[GGA-PBEsol] SrHfSb2 (space group R-3m): cell volume V (hexagonal axes, 12 atoms) = 346.1 Å³
[r2SCAN+rVV10] ilmenite nickel titanate: cell volume V (hexagonal axes) = 297.6 Å³, number of formula units Z = 6
[r²SCAN] La3RuAl3Ge2 (space group P-62m): cell volume V = 203.1 Å³, number of formula units Z = 1
[r²SCAN] Mn3Co2PtNi2 (space group Fmm2) (remark: doubtful: it relaxed to a cell whose proportions differ from the given one's by over 8%): cell volume V (Z = 4) = 402.5 Å³
[r²SCAN] VIr2Se6 (space group C2/m): cell volume V = 354.3 Å³, number of atoms in the cell = 18
[DFT-LDA] Fe2NiPd (space group P4/nmm): cell volume V = 92.52 Å³, number of atoms in the cell = 8
[r²SCAN] Zr3Nb2N5 (space group C2/m): cell volume V = 231.0 Å³, number of formula units Z = 2
[r²SCAN] BaGa2Se4 (space group Cccm): cell volume V = 823.5 Å³, number of atoms in the cell = 28
[GAM] TaVC (space group P31m): cell volume V = 109.8 Å³, number of formula units Z = 3
[HSE06+D3] MgAs2Te4 (space group R-3m): cell volume V (hexagonal axes, Z = 3) = 542.0 Å³, volume per atom = 25.81 Å³
[r²SCAN] LaPtAuAl5 (space group Imm2): cell volume V (16 atoms) = 303.0 Å³
[r²SCAN] SrZn2Sb2 (space group Pnma): cell volume V (Z = 4) = 530.0 Å³
[vdW-DF-cx] Pd2AuAg (space group Fm-3m): cell volume V = 254.9 Å³, number of atoms in the cell = 16
[WC] In2Sc3GaN6 (space group Pm): cell volume V (12 atoms) = 138.4 Å³
[HISS] Zr5GeTa2C2 (space group I4/mmm): cell volume V (20 atoms) = 356.2 Å³
[r²SCAN] AuSn4Sb (space group R-3m): cell volume V (hexagonal axes) = 505.7 Å³, number of atoms in the cell = 18, volume per atom = 28.10 Å³
[GGA-PBE] CaFeRh2B2 (space group Cmmm): cell volume V (Z = 2) = 150.1 Å³
[SevenNet-0 (machine-learned potential)] Ta2Ni3Zn (space group P63/mmc): cell volume V = 161.4 Å³, number of atoms in the cell = 12, volume per atom = 13.45 Å³
[PET-MAD-S 1.6 (machine-learned potential)] Al5N2PSbAs (space group Cm): cell volume V (Z = 2) = 335.4 Å³
[GGA-PBEsol] magnesium hexafluorostannate (space group P312): cell volume V = 101.6 Å³, number of atoms in the cell = 8
[PET-OMat-S (machine-learned potential)] Na3LiGe8N12 (space group Cm): cell volume V (48 atoms) = 592.1 Å³, volume per atom = 12.33 Å³
[GGA-PBEsol] hexagonal close-packed lutetium: cell volume V (2 atoms) = 54.91 Å³, volume per atom = 27.45 Å³
[r²SCAN] LaAuAlGa5 (space group P4mm): cell volume V = 158.8 Å³, number of formula units Z = 1
[r²SCAN] Mg2TaPt3 (space group P4/mmm): cell volume V (Z = 1) = 94.38 Å³